DFT results

Cm2GeBr2 [P-3m1, #164] by r2SCAN+rVV10 → electron density of states mass 0.72 m_e, effective density of conduction states at 300 K 1.5e+19 per cm³, distance to the next conduction band of its spin 0.00 eV, hole mass 1.5 m_e, hole density of states mass 2.7 m_e, effective density of valence states at 300 K 1.1e+20 per cm³
YbFr2Cl4 [I4/mmm, #139] by r2SCAN+rVV10 → electron density of states mass 0.37 m_e, effective density of conduction states at 300 K 5.7e+18 per cm³, distance to the next conduction band 0.77 eV, hole density of states mass 37 m_e, effective density of valence states at 300 K 5.7e+21 per cm³, distance to the next valence band 0.00 eV
BeTmRbS3 [Cmcm, #63] by r2SCAN → electron density of states mass 0.74 m_e, effective density of conduction states at 300 K 1.6e+19 per cm³, distance to the next conduction band 0.40 eV, hole mass 0.88 m_e, hole density of states mass 1.8 m_e, effective density of valence states at 300 K 5.9e+19 per cm³
Na4Y3NpSe8 [R-3m] by r2SCAN+rVV10 → electron density of states mass 1.1 m_e, effective density of conduction states at 300 K 2.8e+19 per cm³, distance to the next conduction band of its spin 0.00 eV, hole mass 1.6 m_e, hole density of states mass 4.8 m_e, effective density of valence states at 300 K 2.7e+20 per cm³
Li10B14O25Cl2 [F23, #196] by r2SCAN → electron density of states mass 1.7 m_e, effective density of conduction states at 300 K 5.5e+19 per cm³, distance to the next conduction band 0.83 eV, hole mass 8.5 m_e, hole density of states mass 18 m_e, effective density of valence states at 300 K 1.9e+21 per cm³
PuTl2Br6 [P-31m, #162] by r2SCAN+rVV10 → electron density of states mass 12 m_e, effective density of conduction states at 300 K 9.9e+20 per cm³, distance to the next conduction band of its spin 0.20 eV, hole mass 0.83 m_e, hole density of states mass 0.88 m_e, effective density of valence states at 300 K 2.1e+19 per cm³
Bi2SrBa3S [Immm, #71] by r2SCAN+rVV10 → electron density of states mass 0.35 m_e, effective density of conduction states at 300 K 5.3e+18 per cm³, distance to the next conduction band 0.24 eV, hole mass 0.62 m_e, hole density of states mass 1.4 m_e, effective density of valence states at 300 K 4.3e+19 per cm³
Ca(AsF6)2 [I-42d] by r2SCAN → electron density of states mass 1.1 m_e, effective density of conduction states at 300 K 3e+19 per cm³, distance to the next conduction band 0.50 eV, hole density of states mass 46 m_e, effective density of valence states at 300 K 7.8e+21 per cm³, distance to the next valence band 0.00 eV